Simulation summary

When the L12 Pt3Ag(311) surface (3.6 Å film) is calculated with PET-OMat-S (machine-learned potential), the surface energy is 1.48 J/m².
When Mn4Co8ZnIn3 (#221) (-1% biaxial strain in the (110) plane) is calculated with PBEsol+DMFT, the largest lasting moment of a d shell in the paramagnet is 3.510 μB and the largest instantaneous moment of a d shell is 3.666 μB.
When NaNpTiO5 (C2/c) is calculated with HSE06, the computed least direct gap is 2.87 eV.
When BaSnO3(110) on a Ba2CaWO6(112) substrate, fit 3 is calculated with r2SCAN+rVV10, the work of separation is 2.91 J/m², the shortest distance across is 1.99 Å and the interface dipole is 0.569 eV.
We ran HSE03 on NaICl2 (#166) and found that its electron effective mass is 0.87 electron masses.
We ran r2SCAN on Fr6PbF8 (#148) and found that its mean Bader basin volume (Fr) is 38.9 Å³, its mean Bader basin volume (Pb) is 21.1 Å³ and its mean Bader basin volume (F) is 17.9 Å³.
We ran CHGNet 0.3.0+D3(BJ) (machine-learned potential) on Nb2O2IBr3 (#1) (remark: without LO-TO splitting) and found that its highest zone-center phonon is 447 cm⁻¹.
When Sr8CoFe7O24 (#221) is calculated with r2SCAN+U, the volume is 11.4 Å³ per atom.
We ran PBEsol on Hf6AlGaN (#156) and found that its volume is 17.9 Å³ per atom.
We ran HSE06 on K2Pb3MnO8 (#160) and found that its largest atomic moment is 4.20 μB, its magnetisation is 0.00 T and its lead of parallel spins over the best other order is -2 meV per magnetic atom.
When TaNbMoFe (F-43m) is calculated with r2SCAN, the magnetic moment is 0.00 μB per atom.
When the (101) surface of CuInTe2 (I-42d) (ending in Te over In, from the bulk band edges) is calculated with r2SCAN+rVV10, the surface ionization energy is 4.84 eV.
When Ni2Cu2InSn (#107) is calculated with LDA, the volume is 14.0 Å³ per atom.
We ran r2SCAN+rVV10 with HSE06 band edges on a substitutional nitrogen impurity at the selenium site (N_Se) in WMoTe2Se2 (#187) (in the growth that favours it most) and found that its formation energy with Fermi level in mid gap is 1.50 eV.
We ran r2SCAN+U on KTlWF6 (P-31c) and found that its site moments (W) is 0.96 μB and its site moments (F) is 0.03 μB.
We ran r2SCAN on Ta7Al6 (#166) and found that its formation energy is -0.25 eV per atom.